Calculated properties

Task: estimate the r2SCAN result for PdSrGe2 in R-3m.
Answer: wavelength of the reflectance dip 410 nm and reflectance at the dip minimum 38 %

Task: estimate the r2SCAN result for TaTiMg in P4/nmm.
Answer: wavelength of the reflectance dip 490 nm and reflectance at the dip minimum 50 %

Q: What does r2SCAN give for Nb3IrTe6 in P6322?
A: The wavelength of the reflectance dip is 610 nm and the reflectance at the dip minimum is 39 %.

Task: estimate the r2SCAN result for Bi2LaF11 in Ibam.
Answer: wavelength of the reflectance dip 630 nm and reflectance at the dip minimum 2 %

Task: estimate the r2SCAN+rVV10 result for LaRaBr4 in C2/c.
Answer: wavelength of the reflectance dip 420 nm and reflectance at the dip minimum 8 %

Q: What does r2SCAN give for ZnRu2Ca2 in Immm?
A: The wavelength of the reflectance dip is 670 nm and the reflectance at the dip minimum is 49 %.

Task: estimate the r2SCAN result for Ag3La6N2 in I4/mmm.
Answer: wavelength of the reflectance dip 480 nm and reflectance at the dip minimum 33 %

Q: What does r2SCAN give for Sc2CuAu in P4/mmm?
A: The wavelength of the reflectance dip is 480 nm and the reflectance at the dip minimum is 27 %.

Q: What does r2SCAN give for Sn2Sr3Ge2 in Immm?
A: The wavelength of the reflectance dip is 720 nm and the reflectance at the dip minimum is 27 %.

Q: What does r2SCAN give for rock salt SnP in Fm-3m?
A: The wavelength of the reflectance dip is 510 nm and the reflectance at the dip minimum is 65 %.

Task: estimate the r2SCAN result for In4CuIr in P4/mmm.
Answer: wavelength of the reflectance dip 490 nm and reflectance at the dip minimum 49 %

Q: What does r2SCAN give for CaAgSn3 in Cm?
A: The wavelength of the reflectance dip is 550 nm and the reflectance at the dip minimum is 57 %.